Computed values

At the PBEsol+DMFT level, Fe5 Sn1 (space group P-3m1, No. 164) (-4.5% biaxial strain parallel to (0001), zero out-of-plane strain) shows a maximum PM-phase persistent d-shell moment of 2.108 μB and a largest equal-time local magnetic moment of any d shell of 2.462 μB.

At the r2SCAN meta-GGA level, Al3 Ga1 Mn1 (space group R-3m, No. 166) shows a bulk modulus of 83 GPa.

At the HSE06 hybrid DFT level, Ni2CuAl3 (space group Cmmm) shows a bulk modulus of 154 GPa.

At the r2SCAN meta-GGA level, Ca3AlGe2 (space group Pnma) shows a mean Ca Bader volume of 16.0 Å^3, a mean Al Bader volume of 19.7 Å^3 and a mean Ge Bader volume of 44.0 Å^3.

According to r2SCAN with spin–orbit coupling, electron carriers in calcium pyroniobate (Ca2Nb2O7) (space group Cmc2_1, No. 36) has a thermopower at 900 K for a doping level of 1e+18 cm⁻³ of -748 uV/K, a thermopower at 900 K for a doping level of 1e+19 cm⁻³ of -550 uV/K, a thermopower at 900 K for a doping level of 1e+20 cm⁻³ of -351 uV/K and a thermopower at 900 K for a doping level of 1e+21 cm⁻³ of -155 uV/K.

According to r2SCAN meta-GGA, Cu1 Ni1 (space group Pmmn, No. 59) has an elastic tensor component C44 of 44.1 GPa, an elastic tensor component C55 of 70.1 GPa and an elastic tensor component C66 of 61.8 GPa.

According to r2SCAN with HSE06 band edges, Cl at the O position (ClO) in Fr3 Lu1 O8 P2 (space group P-3m1, No. 164) (Wyckoff position 2d (1/3, 2/3, 0.87), most favorable growth conditions for the defect) has a formation energy at the VBM for charge state +1 of -1.18 eV, a formation energy at the VBM for charge state 0 of 2.54 eV and a formation energy at the VBM for charge state -1 of 6.43 eV.

According to r2SCAN with HSE06 band edges, N on O's site in TbPO4 (space group I41/amd) has a ZPL energy for electron capture by the 0 charge state of 5.02 eV.

According to r2SCAN+rVV10, LaPuO2Br2 (space group P4mm) has a depth of the other spin channel's band edge below the valence band maximum of 2.76 eV and an energy separation between the spin-up and spin-down conduction band minima of 1.15 eV.

At the r2SCAN meta-GGA level, Hf1 Rh1 Ru1 Sc1 (space group F-43m, No. 216) shows a cell volume per atom of 17 A^3/atom.

At the HSE06 hybrid DFT level, the (11-20) facet of Co2 Hf3 Ni1 Si3 (space group P3m1, No. 156) (5.9 Å thin film) (remark: doubtful: it includes the strain energy of another functional's geometry) shows a surface energy of 2.0 J m⁻².

At the r2SCAN+rVV10 level, Ca2P (space group I4/mmm) shows a ρλ along the worst axis of 567 ×10⁻¹⁶ Ω m².